Calculated properties

| Crystal | Symmetry | System | Functional | r²SCAN+rVV10 κ_l,avg at T = 300 K [W m-1 K-1] | Minimum over directions of the lattice thermal conductivity κ_l at 300 K from r2SCAN Boltzmann transport [W m-1 K-1] | κ_L,max/κ_L,min at 300 K (r2SCAN, BTE) | Average phonon linewidth-to-frequency ratio at 300 K from the Boltzmann transport equation with r2SCAN [%] | off-diagonal share of the lattice thermal conductivity at 300 K from r2SCAN Boltzmann transport [%] |
|---|---|---|---|---|---|---|---|---|
| ordered W0.5Mo0.5S2 | P-6m2 | temperature: 300 | Boltzmann equation in r2SCAN+rVV10 | 97.1 | 1.79 | 80.64 | 0.17 | 0.03 |